DFT results

- rhombohedral B4C (R-3m): DFT (r2SCAN) mean static permittivity 8.7, mean polar phonon 123 meV, mean phonon 93 meV [measured: static permittivity = 10 (rhombohedral)]
- C1 Cd1 N2 (R-3m, No. 166): DFT (r2SCAN) mean static permittivity 10.9, mean polar phonon 49 meV, mean phonon 65 meV